Simulation summary

At the r2SCAN+SOC level, Pb<sub>3</sub>S<sub>4</sub>Se<sub>2</sub>Sn<sub>3</sub> [P3m1, no. 156] (-2% uniaxial strain along [11-20]) shows an axial stress under uniaxial loading (tensile positive) of -0.952 GPa.

At the PBEsol level, InNZr<sub>3</sub> [Pm-3m, no. 221] (-2% uniaxial strain along [001]) shows an axial stress under uniaxial loading (tensile positive) of -1.105 GPa.